BaIn2O4 [P21/m], at 600 K by r2SCAN meta-GGA -> 3rd-order/2nd-order force ratio in percent for thermal displacements with classical statistics 23, % of heat-carrying phonon scattering from 4ph processes 10, wave-like tunneling share of κL in percent 14